Simulation summary

- indium tellurate (P321), N(O) center, 6g site at (0.09, 0.21, 0.22): r2SCAN with HSE06 band edges (+3/+2) charge transition level below the CBM 2.53 eV, (0/-1) charge transition level above the VBM 2.53 eV, (0/-1) charge transition level below the CBM 0.56 eV
- VWCN (P3m1): DFT (r2SCAN) electronic DOS in a window of about ±0.2 eV centered on the Fermi energy 0.182 states/eV per atom, avg. Fermi velocity v_F 2.804 10⁵ m/s, isotropically averaged Drude plasma energy 1.935 eV, Drude plasma frequency for light polarized in the basal plane 1.986 eV, ω_p ∥ c 1.829 eV, product of resistivity and electron mean free path, averaged over directions 40.67 10⁻¹⁶ Ω m²